First-principles data

Q: What does r²SCAN give for CaEuCu2Sb2 (P-3m1)?
A: The E_hull is 0.0 meV per atom, the cohesion energy is 3.67 eV atom⁻¹, the DOS(EF) is 0.14 per eV per atom, the Sommerfeld constant without mass enhancement is 1.98 mJ/(mol K²), the theoretical density is 6.49 g/cm³ and the formation energy with SOC is -0.814 eV atom⁻¹.

Q: What does r²SCAN give for TiFe₂Pd₈ intermetallic (C2/m)?
A: The E_hull is 36 meV per atom, the cohesion energy is 4.57 eV atom⁻¹, the DOS(EF) is 0.54 per eV per atom, the Sommerfeld constant without mass enhancement is 14.1 mJ/(mol K²) and the theoretical density is 10.5 g/cm³.

Q: What does r²SCAN give for Rh₂WIn intermetallic (P4/mmm)?
A: The E_hull is 64 meV per atom, the cohesion energy is 5.60 eV atom⁻¹, the DOS(EF) is 0.48 per eV per atom, the Sommerfeld constant without mass enhancement is 4.52 mJ/(mol K²), the theoretical density is 13.49 g/cm³ and the formation energy with SOC is -0.285 eV atom⁻¹.

Task: estimate the r²SCAN result for PdZn₅ intermetallic (P6̄2m).
Answer: E_hull 23 meV per atom, cohesion energy 2.16 eV atom⁻¹, DOS(EF) 0.25 per eV per atom, Sommerfeld constant without mass enhancement 3.54 mJ/(mol K²) and theoretical density 8.62 g/cm³

Q: What does r2SCAN+rVV10 give for the gold gallium telluride Au₃Ga₂Te₄ (C2/c)?
A: The E_hull is 106 meV per atom, the cohesion energy is 3.18 eV atom⁻¹, the DOS(EF) is 0.14 per eV per atom, the Sommerfeld constant without mass enhancement is 3.06 mJ/(mol K²), the theoretical density is 7.90 g/cm³ and the formation energy with SOC is -0.116 eV atom⁻¹.

Q: What does r²SCAN give for AsP₂Pd₈ (C2/m)?
A: The E_hull is 31 meV per atom, the cohesion energy is 4.30 eV atom⁻¹, the DOS(EF) is 0.31 per eV per atom, the Sommerfeld constant without mass enhancement is 8.1 mJ/(mol K²) and the theoretical density is 10.09 g/cm³.

Task: estimate the r²SCAN result for Y₃CoRh intermetallic (P2₁/m).
Answer: E_hull 40 meV per atom, cohesion energy 4.92 eV atom⁻¹, DOS(EF) 0.68 per eV per atom, Sommerfeld constant without mass enhancement 8.00 mJ/(mol K²) and theoretical density 6.14 g/cm³

Q: What does r²SCAN give for the strontium platinum gallium germanide Sr₂PtGa₄Ge₃ (P4̄m2)?
A: The E_hull is 87 meV per atom, the cohesion energy is 3.72 eV atom⁻¹, the DOS(EF) is 0.26 per eV per atom, the Sommerfeld constant without mass enhancement is 6.1 mJ/(mol K²), the theoretical density is 6.81 g/cm³ and the formation energy with SOC is -0.485 eV atom⁻¹.

Task: estimate the r²SCAN result for the barium platinum boride Ba₃Pt₇B₂ (R3̄m).
Answer: E_hull 0.0 meV per atom, cohesion energy 5.61 eV atom⁻¹, DOS(EF) 0.21 per eV per atom, Sommerfeld constant without mass enhancement 5.9 mJ/(mol K²), theoretical density 13.44 g/cm³ and formation energy with SOC -0.720 eV atom⁻¹

Q: What does r²SCAN give for Sr3Au8 (Immm)?
A: The E_hull is 32 meV per atom, the cohesion energy is 3.63 eV atom⁻¹, the DOS(EF) is 0.29 per eV per atom, the Sommerfeld constant without mass enhancement is 7.6 mJ/(mol K²), the theoretical density is 11.45 g/cm³ and the formation energy with SOC is -0.640 eV atom⁻¹.

Q: What does r²SCAN give for the calcium silver antimonide CaAg₂Sb₂ (Cmcm)?
A: The E_hull is 64 meV per atom, the cohesion energy is 3.00 eV atom⁻¹, the DOS(EF) is 0.37 per eV per atom, the Sommerfeld constant without mass enhancement is 4.35 mJ/(mol K²), the theoretical density is 6.82 g/cm³ and the formation energy with SOC is -0.424 eV atom⁻¹.

Task: estimate the r²SCAN result for VMo₂Cr intermetallic (P4/mmm).
Answer: E_hull 107 meV per atom, cohesion energy 4.85 eV atom⁻¹, DOS(EF) 0.47 per eV per atom, Sommerfeld constant without mass enhancement 4.48 mJ/(mol K²) and theoretical density 8.80 g/cm³